With r2SCAN+rVV10 shifted to the HSE06 gap, we obtain for lithium zinc selenide (Li$_2$ZnSe$_2$) [P3m1, #156] a long-wavelength index of refraction of 2.34, an ε$_∞$ of 5.48, an index of refraction n for 589 nm light of 2.48, a long-wavelength birefringence of 0.020, a birefringence Δn at 589 nm of 0.022 and a lowest photon energy with direct absorption coefficient α$_{dir}$ ≥ 1 μm⁻¹ of 2.62 eV.

With r2SCAN+U+rVV10, we obtain for potassium silver iron chloride (KAgFeCl$_5$) [C2/c, #15] a m$_e$* along b of 19 m_e and an electron effective mass in a direction tilted 9 degrees from the perpendicular to the ab plane of 22 m_e.

Calculations on intermetallic Li$_2$Au$_4$AlSn [R$\bar{3}$m, #166] with r2SCAN yield a computed E$_{gap}$ of 0.0 eV.

Calculations on the (0001) surface of D019 Fe3Sn [P63/mmc] (ending in Fe3Sn over Fe3Sn) with r2SCAN yield a work function Φ of 4.5 eV.